Calculated properties

According to r2SCAN+rVV10, GdLi₃At₆ [C2] has a mean spins with what they induce (Gd) of 7 μB.
At the r2SCAN+rVV10 level, Hg2RuBr8 [P-1] shows a mean spins with what they induce (Ru) of 2 μB.
At the DFT-r2SCAN level, IrCoHf [Imma] shows a mean spins with what they induce (Co) of 1.8 μB.
According to DFT-r2SCAN, MnTiSb [Pnma] has a mean spins with what they induce (Mn) of 2.02 μB.
At the DFT-r2SCAN level, AgF2 [Cmce] shows a mean spins with what they induce (Ag) of 0.70 μB.
At the r2SCAN+U level, ZnV₂O₁₀P₂ [Fdd2] shows a mean spins with what they induce (V) of 1 μB.
According to r2SCAN+U, TiCrCeO₆ [P4₂nm] has a mean spins with what they induce (Cr) of 2 μB.
At the DFT-r2SCAN level, Co₂TaTi [P4/mmm] shows a mean spins with what they induce (Co) of 1.41 μB.
According to DFT-r2SCAN, VWAs4 [Cm] has a mean spins with what they induce (V) of 0.72 μB.
At the r2SCAN+U+rVV10 level, RbSrVBr6 [P-31c] shows a mean spins with what they induce (V) of 2 μB.
According to DFT-r2SCAN, La12AlGe5 [Immm] has a mean spins with what they induce (Al) of 0.02 μB.
At the DFT-r2SCAN level, Fe₂HfSc [P4/mmm] (remark: With all its spins parallel, the crystal lies 10 meV per spin above this order in r2SCAN, which is far less than in the model. So its spins don't follow the model, and none of these values can be relied on) shows a mean spins with what they induce (Fe) of 1.2 μB.
At the r2SCAN+U level, La2CoPdO6 [P21/c] shows a mean spins with what they induce (Co) of 3 μB.
At the DFT-r2SCAN level, ReNa₄O₅ [P1̄] shows a mean spins with what they induce (Re) of 1 μB.
According to r2SCAN+U, NaNiCO₇S [P2₁] has a mean spins with what they induce (Ni) of 1 μB.
According to r2SCAN+U+rVV10, VCuKCl₆ [C2] has a mean spins with what they induce (Cu) of 1 μB and a mean spins with what they induce (V) of 2 μB.
At the r2SCAN+U+rVV10 level, alpha-MoCl₃ shows a mean spins with what they induce (Mo) of 3 μB.
At the DFT-r2SCAN level, CuCaO₂ [P2₁/m] shows a mean spins with what they induce (Cu) of 0.75 μB.
According to r2SCAN+rVV10, C26H36CoN2O14 [P-1] has a mean spins with what they induce (Co) of 3 μB.
At the DFT-r2SCAN level, IrCs₂I₂Br₄ [I4/mmm] shows a mean spins with what they induce (Ir) of 1 μB.
At the DFT-r2SCAN level, IrAgLi₂Cl₈ [P1̄] shows a mean spins with what they induce (Ir) of 0.51 μB.
According to DFT-r2SCAN, Fe2Al3 [I4/mmm] (remark: The state that began with all its spins parallel has lost its moments, and lies 38 meV per spin above this order in r2SCAN, which is far less than parallel spins do in the model. So its spins don't follow the model, and none of these values can be relied on) has a mean spins with what they induce (Fe) of 0.99 μB.
At the DFT-r2SCAN level, CaNbP₂O₈ [C2/m] shows a mean spins with what they induce (Nb) of 1 μB.
According to r2SCAN+U+rVV10, MnTl₂Cl₅ [Cm] has a mean spins with what they induce (Mn) of 4 μB.